Calculated properties

Ir5Ni (Amm2) / r2SCAN meta-GGA / electronic DOS in a window of about ±0.2 eV centered on the Fermi energy: 1.312 states/eV per atom
RuP (Cmcm) / mBEEF / electronic DOS in a window of about ±0.2 eV centered on the Fermi energy: 0.481 states/eV per atom / average vF: 5.619 10⁵ m/s
SrCdO2 (P4/mmm), on the lattice of SrCuO2 / r2SCAN meta-GGA / electronic DOS in a window of about ±0.2 eV centered on the Fermi energy: 0.144 states/eV per atom
tetragonal Ni2InAuSn2 (P-4m2) / r2SCAN+rVV10 / electronic DOS in a window of about ±0.2 eV centered on the Fermi energy: 0.448 states/eV per atom